DFT results

Rh5Zr2Hf in Pbam; r²SCAN; Fermi-level DOS projected onto Hf 5d orbitals (per eV per Hf atom): 0.24; Fermi-level DOS projected onto Zr 4d orbitals (per eV per Zr atom): 0.34; Fermi-level DOS projected onto Rh 4d orbitals (per eV per Rh atom): 0.32
Zn6CuPd2 in P6/mmm; r²SCAN; Fermi-level DOS projected onto Pd 4d orbitals (per eV per Pd atom): 0.38; Fermi-level DOS projected onto Cu 3d orbitals (per eV per Cu atom): 0.081; Fermi-level DOS projected onto Zn 3d orbitals (per eV per Zn atom): 0.006